Task: estimate the r²SCAN result for ZrU₃Na₄N₈ (R3̄m, no. 166).
Answer: mean atomic volume 14.5 A^3/atom

Task: estimate the r2SCAN with HSE06 band edges result for Pm substituting for Dy in Dy₂O₃ (Ia3̄, no. 206) (24d: 0.28, 0, 0.25) (remark: 4f levels left out).
Answer: acceptor ionization energy (0/−1) 5.32 eV and (0/−1) level's depth below the conduction band minimum 0.16 eV

Task: estimate the r2SCAN+rVV10 shifted to the HSE06 gap result for C₂₄H₁₆HgMn₂N₄S₆Sb₂ (P1̄, no. 2).
Answer: long-wavelength refractive index 2.16, high-frequency dielectric constant ε_∞ 4.68, refractive index at 589 nm 2.37, long-wavelength birefringence 0.371, birefringence Δn at 589 nm 0.355 and direct-transition absorption onset at α = 1 × 10⁴ cm⁻¹ 2.14 eV

Q: What does r2SCAN+SOC give for holes in the valence band of stannite-type HgCu₂SiTe₄ (remark: The undoped crystal's own electrons and holes change the coefficient by 10 μV/K or more up to 10¹⁸ per cm³ at 300 K, up to 10¹⁹ at 600 K and up to 10²⁰ at 900 K, and the second set's often at heavier doping and lower temperature too. Those values, of which some even have their sign reversed, hang on the gap, and on giving electrons and holes the same relaxation time. r2SCAN usually makes a gap too narrow. HSE06 gives these bands a gap of 0.65 eV)?
A: The peak τ-scaled power factor σS²/τ at room temperature under the constraint abs(S) ≥ 100 μV K⁻¹ is 4.9 ×10¹⁰ W/(m K² s) and the peak τ-scaled power factor σS²/τ at 600 K under the constraint abs(S) ≥ 100 μV K⁻¹ is 17 ×10¹⁰ W/(m K² s).

Q: What does r2SCAN+rVV10 give for C₄H₁₂Cu₂F₄N₂O₄ (C2/c, no. 15)?
A: The E_hull is 156 meV/atom, the cohesive energy (E_coh) is 4.13 eV/atom and the mass density is 2.37 g/cm3.

Task: estimate the r²SCAN result for La2MgSi2 (Cmmm).
Answer: mass density 4.59 g/cm3, formation energy with respect to competing phases 78 meV/atom, cohesive energy (E_coh) 4.43 eV/atom and density of states at the Fermi level 0.42 per eV per atom

Task: estimate the r2SCAN+U result for TiCoO₃ (R3̄, no. 148) (300 K).
Answer: force from third-order IFCs as % of that from second-order IFCs at classical thermal displacements 15, four-phonon share of heat-carrying phonon scattering in per cent 5 and tunnelling contribution as a percentage of thermal conductivity 5

Task: estimate the r²SCAN result for Zn₃Au₄Ti (I4/mmm, no. 139).
Answer: density of states within about 0.4 eV of the Fermi energy 0.392 states/eV per atom, near-E_F spin polarization 10.39 % and largest atomic spin magnetic moment 0.933 Bohr magnetons

Q: What does r²SCAN give for Al₆Ca₅O₁₄ (Cmc2₁, no. 36) (remark: signs depend on the cell's orientation)?
A: The r51 Pockels coefficient is 0.64 pm/V, the r23 Pockels coefficient is -0.25 pm/V, the r42 Pockels coefficient is 0.22 pm/V, the r13 Pockels coefficient is 0.18 pm/V and the r33 Pockels coefficient is -0.06 pm/V.

Q: What does r²SCAN give for AlInB₂N₄ (I4̄2m, no. 121)?
A: The mass density is 5.051 g/cm3, the avg. NN distance r_NN is 1.745 angstrom, the unit cell dimension a is 4.080 angstrom, the unit cell dimension c is 8.667 angstrom and the avg. NN distance at the Al site (4 neighbors) is 1.875 angstrom.

Q: What does r2SCAN+rVV10 give for ZnHgRbCl₅ (C2/c, no. 15)?
A: The number of 3p electrons per chlorine atom in filled states is 5.7 and the band center ε_3p − E_VBM of occupied Cl states is -1.51 eV.

Q: What does r²SCAN give for Sn₂Cd₂BaNa₂ (R3̄m, no. 166)?
A: The DOS(E_F) is 0.12 per eV per atom.

Q: What does HSE06 give for InAu₅Pd₆ (P2/m, no. 10)?
A: The mean atomic volume is 16.4 A^3/atom.

Task: estimate the r²SCAN result for Ga₂BaH₂ (P3̄m1, no. 164) (remark: metallic, and in good metals electrons carry most of the heat).
Answer: bulk modulus divided by modulus of rigidity 1.12, longitudinal speed of sound 4.38 km/s, transverse acoustic velocity 2.79 km/s, mean sound velocity v_m 3.07 km/s, Debye temperature 352 K and minimum lattice thermal conductivity κ_min 0.82 W/(m·K)

Q: What does r²SCAN give for the (112̄0) surface plane of Nd(HCO₂)₃ (R3m, no. 160) (O termination above H, C and O) (remark: 4f levels left out)?
A: The azimuthally averaged tensile surface stress is 0.3 N/m.

Q: What does r2SCAN+U give for NiTb₂BaO₅ (Immm, no. 71)?
A: The nearest-neighbour bond length d(Ni–O) is 1.89 angstrom, the nearest-neighbour bond length d(Tb–O) is 2.26 angstrom and the nearest-neighbour bond length d(Ba–O) is 2.89 angstrom.

Task: estimate the r²SCAN result for Sc₄Y₂Si₃O₂ (I4/mmm, no. 139).
Answer: average QTAIM charge of Y 1.70 e, average QTAIM charge of Sc 1.57 e, average QTAIM charge of Si -2.25 e and average QTAIM charge of O -1.48 e

Q: What does r2SCAN with HSE06 band edges give for Mg substituting for Cu in Cu₂BaO₂ (I4₁/amd, no. 141) (growth conditions most conducive to defect formation)?
A: The defect formation energy at the valence band maximum (q = 0) is 3.68 eV and the defect formation energy at the valence band maximum (q = -1) is 6.35 eV.

Task: estimate the r2SCAN+D3(BJ) result for a neutral Se vacancy (4-fold site) in Al₂Mg₂Se₃Te₂ (P3̄m1, no. 164) (36-atom supercell).
Answer: largest displacement of a host atom 0.748 angstrom

Q: What does r²SCAN give for Mg migration by the interstitial mechanism in GeO2 (P42/mnm) (rutile, charge +2)?
A: The migration energy (E_m) parallel to [0 0 1] is 0.39 eV and the upper-bound migration barrier for 3D percolation is 2.37 eV.

Task: estimate the r2SCAN+SOC result for Y₄N₂Te₂Se (C2/m, no. 12) (remark: The undoped crystal's own electrons and holes change the coefficient by 10 μV/K or more up to 10¹⁸ per cm³ at 600 K and up to 10¹⁹ at 900 K, and the second set's often at heavier doping and lower temperature too. Those values hang on the gap, and on giving electrons and holes the same relaxation time. r2SCAN usually makes a gap too narrow. HSE06 gives these bands a gap of 1.05 eV).
Answer: undoped Seebeck coefficient at 600 K in the density-of-states scattering model 275 uV/K and undoped Seebeck coefficient at 900 K in the density-of-states scattering model 167 uV/K

Task: estimate the PBEsol result for InCaI₃ (R3m, no. 160) (remark: doubtful).
Answer: reciprocal of the direction-averaged inverse hole effective mass 1.077 m_0

Q: What does r2SCAN+rVV10 give for the (10-10) surface of Co4Zn3Ga7 (P63/mmc)?
A: The specific surface energy is 1.42 J m-2.

Task: estimate the r2SCAN+rVV10 result for MoSbOF9 (P21/c).
Answer: average self-force constant of Mo 955 N/m, average self-force constant of Sb 806 N/m, average self-force constant of O 360 N/m and average self-force constant of F 178 N/m

Q: What does LC-ωPBE give for GeSi₇ (Cm, no. 8) (-0.8% (001) biaxial strain)?
A: The lowest zone-center optical phonon frequency (negative if imaginary) is 108.4 1/cm.

Task: estimate the r²SCAN result for Cd3HgS2Te2 (P3m1) (-1% uniaxial strain along [0001]) (remark: without LO-TO splitting).
Answer: highest optical phonon frequency at Γ 277 1/cm

Q: What does r²SCAN give for Ga₄BeIr₅ (P4/mmm, no. 123)?
A: The bare Drude plasma energy is 5.18 eV, the lowest bare plasma energy over all polarisations is 4.67 eV, the energy of the lowest plasmon mode is 21.97 eV, the α_s (opaque sample) is 46 %, the fraction of daylight transmitted by a 10-nm-thick film is 29 % and the hyperbolic spectral bandwidth Δ(ħω) is 0.00 eV.

Task: estimate the r2SCAN+SOC result for Li6Br5Cl (C2/m).
Answer: magnitude of the valence-band spin splitting 0.00 meV, spin-splitting coefficient α_VB 0.00 eV Å, spin splitting Δ_CB 0.00 meV and conduction-band spin-splitting constant α 0.00 eV Å

Q: What does LDA give for the (110) surface of Pb5STe4 (C2/m) (8.5 Å film) (remark: doubtful: it includes the strain energy of another functional's geometry)?
A: The specific surface energy is 0.47 J m-2.

Q: What does r²SCAN give for Al₃Ga₅Ba₂ (P4̄m2, no. 115)?
A: The bare Drude plasma energy is 3.92 eV, the lowest bare plasma energy over all polarisations is 2.19 eV, the energy of the lowest plasmon mode is 12.02 eV, the α_s (opaque sample) is 39 %, the fraction of daylight transmitted by a 10-nm-thick film is 15 % and the hyperbolic spectral bandwidth Δ(ħω) is 0.00 eV.

Q: What does r2SCAN+rVV10 give for Ho6RhBi2 (P-62m)?
A: The compression modulus is 68 GPa.

Q: What does r²SCAN give for MoMgSr₂O₆ (C2/m, no. 12)?
A: The effective hole mass parallel to b is 1.6 m_0, the effective mass of holes in the c direction is 1.7 m_0 and the m_h* (⊥ bc plane) is 6.9 m_0.